1. InScO3 in R3c, #161: HSE06 theoretical energy band gap 4.46 eV
2. Na3AsF6 in P21/c, #14: HSE06 theoretical energy band gap 5.98 eV
3. SbSCl9 in R-3m, #166: HSE06 theoretical energy band gap 3.04 eV
4. ordered Ta0.5Nb0.5P2 in P-1, #2: HSE06 theoretical energy band gap 0.00 eV
5. AlSmSrO4 in I4mm, #107: an optimally tuned hybrid (remark: 4f levels left out) theoretical energy band gap 5.80 eV
6. TiAu2 in I4/mmm, -2.4% biaxial strain in the (100) plane: r2SCAN theoretical energy band gap 0.00 eV
7. RhCsGeSeS3 in R-3, #148: HSE06 theoretical energy band gap 2.11 eV
8. MoWRuO8 in Cm, #8, (100) in-plane biaxial strain of +1.5%: PBEsol theoretical energy band gap 0.00 eV
9. C4H11NO2Te in Pmn21: optB88-vdW theoretical energy band gap 2.84 eV
10. PdMg3 in Pmmn, #59: r2SCAN theoretical energy band gap 0.00 eV
11. Ni3CoMo in Cm, #8: r2SCAN theoretical energy band gap 0.00 eV
12. AlNi2Mg in P63/mmc, #194: r2SCAN theoretical energy band gap 0.00 eV
13. Ga4Au3NaS8 in P2, #3: r2SCANh theoretical energy band gap 2.53 eV
14. VMgCaI6 in P312, #149, (0001) in-plane biaxial strain of +2%: LDA theoretical energy band gap 1.01 eV
15. BiCe6S12 in R-3, #148: HSE06 theoretical energy band gap 0.00 eV
16. PbTlAsF6 in P3, #143: HSE06 theoretical energy band gap 4.78 eV
17. Sc2Ba2O5 in Pnma, #62: HSE06 theoretical energy band gap 4.16 eV
18. NpO2F2 in R-3m, #166, 2D form, 2L: mBEEF theoretical energy band gap 0.70 eV
19. OsSc2Mg3 in P4/mmm, #123: LDA theoretical energy band gap 0.00 eV
20. RuBaNa2F8 in P2/m, #10: r2SCAN theoretical energy band gap 0.88 eV
21. GaBi3Sb2O11 in Pc, #7: r2SCAN theoretical energy band gap 3.44 eV
22. AlPdZr2, (110)-oriented slab, ~11 Å thick, outermost Al replaced by In: PBEsol theoretical energy band gap 0.00 eV
23. SbAs2 in C2/m, #12: HSE06 theoretical energy band gap 0.00 eV
24. Sr3Ga3Ge2TaO14 in P321, #150: GW (G0W0 from r2SCAN) theoretical energy band gap 6.17 eV
25. In2Li2SiS6 in Cc, #9, r2SCAN-optimized structure: r2SCAN with spin-orbit coupling theoretical energy band gap 2.65 eV; vs expt.: band gap 3.61 eV
26. SbS2 in P21/c: HSE06 theoretical energy band gap 1.08 eV
27. GaTeF in Pnnm, #58: HSE06 theoretical energy band gap 2.94 eV
28. Al4Ga3P6As in R3m, #160, (0001) in-plane biaxial strain of +2.4%: HSE06 theoretical energy band gap 2.01 eV
29. MnLuF7 in P21/m, #11: HSE06 theoretical energy band gap 4.73 eV
30. CdZn2Mg2Se4Te in Cm, #8, ordered Cm structure with 47% unlike-atom pairs: TM theoretical energy band gap 0.88 eV
31. AlYO3 in Pnma, #62: optB86b-vdW theoretical energy band gap 5.67 eV
32. ZnCuTi4 in P4/mmm, #123: r2SCAN theoretical energy band gap 0.00 eV